hybrid DFT (HSE06) gives double perovskite Ba2ScTaO6 in Fm-3m a unit cell volume (Z = 4) of 555.6 Å³.

SCAN predicts that rhombohedral W3Mo3Al2 in R32, No. 155 has a volume of the unit cell (hexagonal axes) of 359.9 Å³ and a number of formula units Z of 3.

DFT (PBEsol) gives hexagonal CaBi2HfO6 in P-6m2, No. 187 a volume of the conventional unit cell of 154.5 Å³ and a number of atoms in the cell of 10.

SevenNet-0 (machine-learned potential) gives trigonal titanium dioxide in P3121, No. 152 a conventional cell volume of 181.0 Å³ and a number of atoms in the cell of 9.

PET-OMat-S (machine-learned potential) predicts that cubic dicobalt phosphide in Fm-3m, No. 225 has a volume of the unit cell (Z = 4) of 137.0 Å³.

DFT (r2SCAN) gives LiGa in Fd-3m a volume of the unit cell (Z = 8) of 235.2 Å³.

r²SCAN+U+rVV10 predicts that monoclinic Mo2OF8 in C2/m, No. 12 has a unit cell volume of 326.5 Å³ and a number of formula units Z of 2.

optB88-vdW gives tetragonal CsTl2TaSe4 in I-42m, No. 121 a volume of the unit cell (16 atoms) of 555.7 Å³ and a volume per atom of 34.73 Å³.

PET-OMat-S (machine-learned potential) predicts that hexagonal PdBi in P63/mmc, No. 194 has a unit cell volume of 93.09 Å³ and a number of formula units Z of 2.

DFT (r2SCAN) predicts that cubic Li12BiSb3 in Pm-3m, No. 221 has a conventional cell volume of 284.1 Å³ and a number of atoms in the cell of 16.

r²SCAN+rVV10 predicts that triclinic C12H20N4O12P4 in P-1, No. 2 has a cell volume V of 491.9 Å³, a number of atoms in the cell of 52 and a volume per atom of 9.460 Å³.

MACE-MPA-0 (machine-learned potential) gives Ti2NbMoSi4 in Pmmm a unit cell volume (Z = 1) of 118.0 Å³.